Simulation summary

Calculations on rhombohedral CaCd3Te5Zn (R3m, rhombohedral) with PBEsol yield a hole mass (harmonic mean over directions) of 0.335 m_e.